| compound | symmetry | functional | remark | result |
|---|---|---|---|---|
| L12 TiCo3 | Pm-3m | PET-OMat-S (machine-learned potential) | - | unit cell volume 45.64 Å³; number of atoms in the cell 4 |
| Nb8Tl | I4/mmm, #139 | PET-OMAD-S (machine-learned potential) | - | unit cell volume 326.3 Å³; number of atoms in the cell 18 |
| MnIn4As5 | I-4, #82 | r2SCAN meta-GGA | - | unit cell volume (20 atoms) 548.2 Å³ |
| CSi3O8 | C2/m, #12 | SevenNet-l3i5 (machine-learned potential) | doubtful: it relaxed to a cell whose proportions differ from the given one's by over 8% | unit cell volume (Z = 2) 183.0 Å³ |
| matlockite-type barium fluorobromide | P4/nmm, #129 | r²SCAN+rVV10 | - | unit cell volume (Z = 2) 149.6 Å³ |
| ScTeI7 | P3m1, #156 | r²SCAN+rVV10 | - | unit cell volume 446.7 Å³; number of atoms in the cell 9 |
| Mg2Sn3S5 | R-3m, #166 | DFT (PBEsol) | - | unit cell volume (hexagonal axes, 30 atoms) 639.2 Å³ |
| Mn6AlGe | C2/m | r2SCAN meta-GGA | - | unit cell volume 225.3 Å³; number of formula units Z 2 |
| BaSr2Fe3O9 | P-3m1, #164 | PET-OMat-S (machine-learned potential) | - | unit cell volume 184.3 Å³; number of atoms in the cell 15 |
| Cd5S4Te | I-4m2, #119 | DFT (PBEsol) | - | unit cell volume 528.1 Å³; number of formula units Z 2; volume per atom 26.40 Å³ |
| CdGe2I6 | C2/m | vdW-DF-C09 | - | unit cell volume 607.3 Å³; number of atoms in the cell 18 |
| Pd7PbSb2 | Fmmm, #69 | r2SCAN meta-GGA | - | unit cell volume 733.2 Å³; number of formula units Z 4 |